Simulation summary

crystal  space group  system  functional  Seebeck coefficient at 300 K (doping 1e+18 per cm³) [μV/K]  Seebeck coefficient at 300 K (doping 1e+19 per cm³) [μV/K]  Seebeck coefficient at 300 K (doping 1e+20 per cm³) [μV/K]  Seebeck coefficient at 300 K (doping 1e+21 per cm³) [μV/K]
Ti(TeO3)2  P21/c  holes  r²SCAN + spin-orbit coupling  688  490  298  139